Simulation summary

příbramite (CuSbSe₂) by GW (G₀W₀@r2SCAN) -> QP weight at the CBM 0.76